Computed values

Within r2SCAN, Y3NiZn3Ge2 (P-62m) is found to have a plasma frequency of 2.78 eV, a rms Fermi velocity of 3.96 ×10⁵ m/s, a resistivity times mean free path of 27.4 ×10⁻¹⁶ Ω m², a lowest plasma frequency of 2.76 eV, a highest plasma frequency of 2.80 eV and a resistivity times mean free path along best axis of 27.2 ×10⁻¹⁶ Ω m². Within r2SCAN+rVV10 with HSE06 band edges, a cubic BaMoO3 (100)/tetragonal Ba2SnO4 (001) stack (remark: this method failed a lab check: a barrier's change between two metals on one substrate) is found to have an electron barrier of 0.75 eV and a hole barrier of 3.67 eV. Within r2SCAN, Al substituting for Ir in A15 IrNb3 (1 out of 8) is found to have a density of states within about 0.4 eV of the Fermi level of 0.706 states/eV per atom. the NiAl (110)/SiC (10−10) (4H structure) interface was studied in r2SCAN+rVV10 (remark: this method failed its lab check), where its work of separation equals 2.83 J/m², its work of adhesion (at most twice the metal's surface energy) equals 2.83 J/m² and its contact angle equals 65 degrees. Within HSE06, an interstitial H atom in trigonal YTbRb2O4 (P-3m1, #164) (remark: 4f levels left out) is found to have a transition level above valence band (+1/-1) of 3.66 eV and a transition level below conduction band (+1/-1) of 1.65 eV. triclinic C22H20N6NiS4 (P-1, #2) was studied in r2SCAN+rVV10, where its energy above hull equals 255 meV/atom, its cohesive energy equals 4.92 eV/atom and its density equals 1.56 g/cm³. BaSrO2 (R-3m) was studied in HSE06, where its calculated band gap equals 4.00 eV. Holes in PbO (Pnma) was studied in HSE06 with spin–orbit coupling, where its Seebeck coefficient at 900 K (doping 1e+18 per cm³) equals 762 μV/K, its Seebeck coefficient at 900 K (doping 1e+19 per cm³) equals 564 μV/K, its Seebeck coefficient at 900 K (doping 1e+20 per cm³) equals 369 μV/K and its Seebeck coefficient at 900 K (doping 1e+21 per cm³) equals 197 μV/K.